| Compound | Symmetry | Method | Result |
|---|---|---|---|
| YSc2Zn3 | P4/mmm | r2SCAN | resistivity times mean free path along worst axis 14.6 ×10⁻¹⁶ Ω m² |
| AsF3 | Ama2 | PBEsol+D3(BJ) | calculated smallest direct gap 5.583 eV |